When intermetallic ThMg₂ (No. 227) is calculated with r2SCAN, the reflectivity for light of wavelength 450 nm is 75 %, the reflectivity for light of wavelength 550 nm is 80 %, the reflectivity for light of wavelength 633 nm is 73 % and the reflectivity for light of wavelength 650 nm is 71 %.
When the potassium bromide KBr₇ (No. 63) is calculated with r2SCAN+rVV10, the ΔHf is -0.5 eV per atom.
When the point defect Hf_{Ba} in barium hafnium oxide BaHf₂O₅ (No. 12) (4i Wyckoff site with reduced coordinates (0.15, 0, 0.5)) is calculated with DD-RSH-CAM (remark: further charges may be stable), the (+1/+2) charge transition level above the VBM is 5.11 eV and the (+1/+2) charge transition level below the CBM is 1.39 eV.
When KNiAsO₄ (No. 148) is calculated with r2SCAN+U, the mean on-site force constant Φii of K is 43 N/m, the mean on-site force constant Φii of Ni is 206 N/m, the mean on-site force constant Φii of As is 761 N/m and the mean on-site force constant Φii of O is 252 N/m.